crystal  space group  system  method  cell volume per atom [A^3/atom]
KInBr2  P21/m  -  r2SCAN+rVV10  41.4
monoclinic ZnRh2SnO6  No. 12  -  r2SCAN+rVV10  11.4
trigonal Nb3TeAt7  No. 156  -  r2SCAN+rVV10  34.4
orthorhombic ZnPdRh2O6  No. 65  -  r2SCAN  11.0
tetragonal KCd2AlS4  No. 121  -  PBEsol  24.1
SrPd2Si2  P4/nmm  -  r2SCAN  18.5
trigonal Ga2AlSb3  No. 156  -  LDA  27.9
Ba4GeTeIBr  Imma  Imma order with 50% unlike pairs  SevenNet-l3i5 (machine-learned potential)  43.7